Sc2AlN3 [Pmn21] | r²SCAN | volume of the unit cell (36 atoms): 403.2 Å³